First-principles data

spinel ZnCo₂O₄ by r2SCAN, quasi-harmonic to first order, at constant pressure, with the electrons' part, if any → constant-pressure heat capacity Cp at 300 K computed with the r2SCAN functional 121.8 J/(mol K)
ScZrRh₂ [No. 123] by PBEsol+DMFT → coefficient of the T-linear term in the electronic heat capacity 7.616 mJ/(mol K²)
MgIn₄Ga [No. 47] by r2SCAN → atomization energy per atom 2.38 eV per atom, D(EF) 0.38 per eV per atom, Sommerfeld parameter γ from the bare DOS at EF 5.28 mJ/(mol K²), crystal density 6.39 g cm⁻³
TiRu5Si4 [P4/mmm] by r2SCAN → E_above_hull 87 meV/atom, atomization energy per atom 6.18 eV per atom, D(EF) 0.24 per eV per atom, Sommerfeld parameter γ from the bare DOS at EF 5.7 mJ/(mol K²), crystal density 8.66 g cm⁻³
V₃PtBe₈ [No. 156] by r2SCAN → E_above_hull 0.0 meV/atom, atomization energy per atom 4.57 eV per atom, D(EF) 0.34 per eV per atom, Sommerfeld parameter γ from the bare DOS at EF 9.6 mJ/(mol K²), crystal density 5.97 g cm⁻³, formation enthalpy with spin-orbit coupling -0.392 eV per atom
NaS₂ [No. 122] by r2SCAN → vibrational entropy at 50 K 0.53 k_B per atom, vibrational entropy at 100 K 1.50 k_B per atom, vibrational entropy at 200 K 3.02 k_B per atom, vibrational entropy at 298 K 4.07 k_B per atom, vibrational entropy at 600 K 6.06 k_B per atom, vibrational entropy at 1000 K 7.57 k_B per atom; vs measured: standard entropy 20 cal/(mol K) (298 K)
TaRuPt₄ [No. 216] by PBEsol+DMFT → coefficient of the T-linear term in the electronic heat capacity 28.044 mJ/(mol K²)
Y3Ir2AgIn3 [P-62m] by r2SCAN → E_above_hull 7 meV/atom, atomization energy per atom 4.78 eV per atom, D(EF) 0.66 per eV per atom, Sommerfeld parameter γ from the bare DOS at EF 14.04 mJ/(mol K²), crystal density 9.38 g cm⁻³, formation enthalpy with spin-orbit coupling -0.698 eV per atom
FeGeS2 [C222] by PET-OMat, harmonic, at constant volume, on a structure that the potential relaxed and DFT didn't → harmonic vibrational heat capacity at T = 298 K using a machine-learning force field (MLFF) 91.6 J/(mol K)
Co₃IrAl₃Ga [No. 47] by PBEsol+DMFT → coefficient of the T-linear term in the electronic heat capacity 12.064 mJ/(mol K²)
Y₂Ir₃Ge₅ [No. 72] by r2SCAN → E_above_hull 0.0 meV/atom, atomization energy per atom 5.68 eV per atom, D(EF) 0.34 per eV per atom, Sommerfeld parameter γ from the bare DOS at EF 8.1 mJ/(mol K²), crystal density 10.35 g cm⁻³, formation enthalpy with spin-orbit coupling -0.770 eV per atom
V2Re2S3Te5 [P3m1], on the lattice of Mo2Re2S3Te5 by PBEsol+DMFT → coefficient of the T-linear term in the electronic heat capacity 64.70 mJ/(mol K²)
jadeite (NaAlSi₂O₆) [No. 15] by r2SCAN → constant-volume heat capacity (Cv, 50 K) 11 J/(mol K), constant-volume heat capacity (Cv, 100 K) 48 J/(mol K), constant-volume heat capacity (Cv, 200 K) 116 J/(mol K), constant-volume heat capacity (Cv, 298 K) 159 J/(mol K), constant-volume heat capacity (Cv, 600 K) 216 J/(mol K), constant-volume heat capacity (Cv, 1000 K) 236 J/(mol K); vs measured: heat capacity 159.9 J/(mol K) (jadeite, 298 K)
Mg₂Ag₅Ga [No. 55] by r2SCAN → E_above_hull 10 meV/atom, atomization energy per atom 2.69 eV per atom, D(EF) 0.27 per eV per atom, Sommerfeld parameter γ from the bare DOS at EF 5.12 mJ/(mol K²), crystal density 7.90 g cm⁻³
scheelite-type AgReO₄ by r2SCAN → vibrational entropy at 50 K 27.6 J/(mol K), vibrational entropy at 100 K 66.0 J/(mol K), vibrational entropy at 200 K 124.2 J/(mol K), vibrational entropy at 298 K 166.8 J/(mol K), vibrational entropy at 600 K 255.6 J/(mol K), vibrational entropy at 1000 K 327.6 J/(mol K); vs measured: standard entropy 153.13 J/(mol K)
V₂FeNi₅ [No. 55] by r2SCAN → E_above_hull 51 meV/atom, atomization energy per atom 4.81 eV per atom, D(EF) 0.66 per eV per atom, Sommerfeld parameter γ from the bare DOS at EF 12.40 mJ/(mol K²), crystal density 8.42 g cm⁻³
SbHBrCl6 [P1] by r2SCAN+rVV10 → E_above_hull 109 meV/atom, atomization energy per atom 2.25 eV per atom, D(EF) 0.23 per eV per atom, Sommerfeld parameter γ from the bare DOS at EF 4.77 mJ/(mol K²), crystal density 2.63 g cm⁻³, formation enthalpy with spin-orbit coupling -0.633 eV per atom
Zr6As2N [C2/m] by r2SCAN → E_above_hull 26 meV/atom, atomization energy per atom 6.12 eV per atom, D(EF) 0.56 per eV per atom, Sommerfeld parameter γ from the bare DOS at EF 11.97 mJ/(mol K²), crystal density 7.05 g cm⁻³
Ta₂ZnC [No. 194] by r2SCAN → E_above_hull 79 meV/atom, atomization energy per atom 6.70 eV per atom, D(EF) 0.23 per eV per atom, Sommerfeld parameter γ from the bare DOS at EF 2.20 mJ/(mol K²), crystal density 12.82 g cm⁻³, formation enthalpy with spin-orbit coupling -0.455 eV per atom
Ge2TiTe4 [C2/m] by PBEsol+DMFT → coefficient of the T-linear term in the electronic heat capacity 3.269 mJ/(mol K²)
amorphous Co-B-W (22 at.% B and 12 at.% W, balance Co) by r2SCAN (remark: a learned potential made the glass) → phonon entropy at 300 K 3.07 k_B per atom, zero-point energy 48.6 meV/atom
Ta₇Cr₆ [No. 166] by r2SCAN → E_above_hull 84 meV/atom, atomization energy per atom 5.82 eV per atom, D(EF) 0.84 per eV per atom, Sommerfeld parameter γ from the bare DOS at EF 25.9 mJ/(mol K²), crystal density 13.23 g cm⁻³, formation enthalpy with spin-orbit coupling 0.072 eV per atom
Y₅Ge₂O₁₂ [No. 12] by r2SCAN → E_above_hull 36 meV/atom, atomization energy per atom 6.44 eV per atom, D(EF) 0.44 per eV per atom, Sommerfeld parameter γ from the bare DOS at EF 19.6 mJ/(mol K²), crystal density 5.38 g cm⁻³
Zr₂Sn₃ [No. 12] by r2SCAN → E_above_hull 99 meV/atom, atomization energy per atom 4.63 eV per atom, D(EF) 0.38 per eV per atom, Sommerfeld parameter γ from the bare DOS at EF 4.45 mJ/(mol K²), crystal density 7.76 g cm⁻³, formation enthalpy with spin-orbit coupling -0.400 eV per atom
NiZnGa [No. 131] by r2SCAN → E_above_hull 42 meV/atom, atomization energy per atom 3.28 eV per atom, D(EF) 0.37 per eV per atom, Sommerfeld parameter γ from the bare DOS at EF 2.64 mJ/(mol K²), crystal density 7.28 g cm⁻³
Mn2Ge [P63/mmc] by r2SCAN → vibrational entropy at 50 K 9.0 J/(mol K), vibrational entropy at 100 K 32.4 J/(mol K), vibrational entropy at 200 K 72.6 J/(mol K), vibrational entropy at 298 K 99.9 J/(mol K), vibrational entropy at 600 K 150.6 J/(mol K), vibrational entropy at 1000 K 188.4 J/(mol K)
MoCrAl₃Si [No. 5] by r2SCAN, quasi-harmonic to first order, at constant pressure, with the electrons' part, if any → constant-pressure heat capacity Cp at 300 K computed with the r2SCAN functional 135.0 J/(mol K)
Mn₂Ir₅ZnB₂ [No. 127] by r2SCAN → E_above_hull 0.0 meV/atom, atomization energy per atom 6.01 eV per atom, D(EF) 0.35 per eV per atom, Sommerfeld parameter γ from the bare DOS at EF 8.1 mJ/(mol K²), crystal density 15.18 g cm⁻³, formation enthalpy with spin-orbit coupling -0.397 eV per atom
ZrV₄Hf [No. 216] by PBEsol+DMFT → coefficient of the T-linear term in the electronic heat capacity 37.308 mJ/(mol K²); vs measured: Hf0.5Zr0.5V2 (alloy, Laves phase, Fd-3m): Sommerfeld coefficient 84.9 mJ/(mol K²)
Na₂SnO₃ [No. 15] by r2SCAN → vibrational entropy at 50 K 5.4 J/(mol K), vibrational entropy at 100 K 25.8 J/(mol K), vibrational entropy at 200 K 76.2 J/(mol K), vibrational entropy at 298 K 120.0 J/(mol K), vibrational entropy at 600 K 212.4 J/(mol K), vibrational entropy at 1000 K 286.2 J/(mol K)
Mg3Sn5 [P4/mmm] by r2SCAN → E_above_hull 164 meV/atom, atomization energy per atom 2.66 eV per atom, D(EF) 0.46 per eV per atom, Sommerfeld parameter γ from the bare DOS at EF 8.64 mJ/(mol K²), crystal density 5.66 g cm⁻³, formation enthalpy with spin-orbit coupling 0.020 eV per atom
CrMn₂Co [No. 225], +1.6% biaxial strain parallel to (110) by PBEsol+DMFT → coefficient of the T-linear term in the electronic heat capacity 100.32 mJ/(mol K²)